With r²SCAN, we obtain for PdSn4 (#68) (ε_biax = +2% in the (001) plane) a mean in-plane stress, positive in tension of 1.051 GPa.
Calculations on Pd3Si4 (#12) (ε_biax = +3% in the (100) plane) with r²SCAN yield a mean in-plane stress, positive in tension of 6.483 GPa.